Computed values

Task: estimate the r2SCAN meta-GGA result for stannite-type CuMn2InSe4 [No. 121].
Answer: unit cell volume (16 atoms) 394.9 Å³

Task: estimate the PBE+D3(BJ) result for TaWS4 [No. 8].
Answer: volume of the unit cell (24 atoms) 430.3 Å³

Task: estimate the DFT (PBEsol) result for U2Cu2In [No. 127] (remark: not the ground state).
Answer: cell volume V (10 atoms) 193.0 Å³

Q: What does r2SCAN meta-GGA give for MgAg3 [Pmmn]?
A: The volume of the unit cell is 139.4 Å³ and the number of formula units Z is 2.

Task: estimate the DFT (PBEsol) result for PbCr2O6 [No. 162].
Answer: unit-cell volume (9 atoms) 108.6 Å³ and volume per atom 12.06 Å³

Task: estimate the DFT (PBEsol) result for Li2Mn3VO8 [No. 166].
Answer: cell volume V (hexagonal axes) 400.2 Å³, number of formula units Z 3 and volume per atom 9.529 Å³

Q: What does HSE06 hybrid DFT give for Al4PSb3 [No. 156]?
A: The unit cell volume is 215.8 Å³ and the number of formula units Z is 1.

Q: What does HSE06 hybrid DFT give for RbSn [No. 142]?
A: The conventional cell volume is 2741 Å³, the number of formula units Z is 32 and the volume per atom is 42.83 Å³.